Calculations on tungsten diselenide (WSe$_2$) (space group P$\bar{6}$m2) with r2SCAN+D4 yield a magnetic moment of 0.00 μB/formula unit.
With MN15-L, we obtain for Co$_7$In (space group Fm$\bar{3}$m) (remark: another spin order may be lower) a magnetic moment per formula unit of 12.64 μB.
Calculations on Na$_6$Cu$_9$(PO$_4$)$_8$ (space group P$\bar{1}$) with r2SCAN+U (remark: the magnetic order is undecided) yield a net magnetic moment of 1.00 μB per formula unit.
With DFT (r2SCAN), we obtain for tantalum nitride (TaN) (space group I4$_1$md) a net magnetic moment of 0.00 μB/formula unit.
Calculations on HfVS$_4$ (space group C2/m) with hybrid DFT (HSE06) yield a total spin moment of 1.00 μB per formula unit.
Calculations on ThGeC6 (space group P63mc) with DFT-PBEsol yield a total magnetic moment per formula unit of 0.00 μB.
With DFT (r2SCAN), we obtain for HfTaP$_2$ (space group Pmmn) a net magnetic moment of 0.00 μB/formula unit.
Calculations on Ti$_2$VIn (space group Cmcm) with DFT (r2SCAN) (remark: the magnetic order is undecided) yield a total spin moment of 0.00 μB/formula unit.
With DFT (r2SCAN), we obtain for Sc$_2$ZrNi$_9$ (space group P6$_3$/mmc) a net moment per formula unit of 0.97 μB.
Calculations on WMoIrCo$_5$ (space group Amm2) with DFT (r2SCAN) (remark: another spin order may be lower) yield a magnetic moment per formula unit of 3.68 μB.
Calculations on SrCuTeF (space group P4/nmm) with DFT (r2SCAN) yield a magnetic moment of 0.00 μB per formula unit.
With DFT (r2SCAN), we obtain for TaNiB2 (space group Pnma) a net magnetic moment of 0.00 μB/formula unit.
Calculations on tetragonal Heusler FeRh$_2$Sn with hybrid DFT (HSE06) (remark: not the ground state) yield a net magnetic moment of 0.00 μB/formula unit.
Calculations on LaGdO$_2$ (space group R$\bar{3}$m) with DFT (r2SCAN) yield a net magnetic moment of 0.00 μB/formula unit.
With r2SCAN+rVV10, we obtain for KYbAsS$_4$ (space group P2$_1$/m) a total magnetic moment per formula unit of 0.00 μB.
With r2SCAN+rVV10, we obtain for Bi$_4$Se$_5$S (space group C2/m) a net magnetic moment of 0.00 μB/formula unit.
Calculations on Cu2Sb2Se3 (space group P21/m) with r2SCAN+rVV10 yield a magnetic moment of 0.00 μB per formula unit.
Calculations on GdScP$_2$ (space group R$\bar{3}$m) with PBEsol+SOC (remark: another spin order may be lower) yield a net moment of 6.92 μB per formula unit.
Calculations on TlV$_2$Se$_2$F (space group P4/mmm) with DFT (r2SCAN) yield a net moment of 0.00 μB/formula unit.
With HSE12s, we obtain for MnPtF6 (space group R-3) (remark: not the ground state) a magnetic moment per formula unit of 5.00 μB.
Calculations on nine-layer rhombohedral barium ruthenate with RPBE yield a magnetic moment of 0.01 μB/formula unit.
With WC, we obtain for Mn$_5$Fe$_4$Pd (space group P4/mmm) (remark: another spin order may be lower) a total magnetic moment per formula unit of 16.67 μB.
With r2SCANh, we obtain for Zn16Sn16O47S (space group P1) a total magnetic moment of 0.00 μB/formula unit.
With PBE0, we obtain for Cs$_3$Sn$_2$I$_7$ (space group I4/mmm) a net magnetic moment of 0.00 μB per formula unit.